Compound	Space group	Case	Functional	δ(Sn) relative to CaSnO<sub>3</sub> or SnO<sub>2</sub> [mm/s]	Nuclear quadrupole splitting of Sn [mm/s]	V<sub>zz</sub>(Sn) [×10²¹ V/m²]	Asymmetry parameter of the electric field gradient at Sn
LaPd<sub>4</sub>In<sub>2</sub>Sn	R-3m	119Sn Mössbauer parameters	r2SCAN	1.65	-0.37	4.47	0.00
Ba<sub>2</sub>Zn<sub>3</sub>Ga<sub>4</sub>Sn	P-4m2	119Sn Mössbauer parameters	r2SCAN	2.05	0.97	-11.6	0.00
LaMg2Pd2Sn2	R-3m	119Sn Mössbauer spectrum	r2SCAN	1.79	-0.13	1.55	0.00
DyRhSn	P-62m	119Sn Mössbauer parameters	r2SCAN	1.70	0.70	-8.09	0.52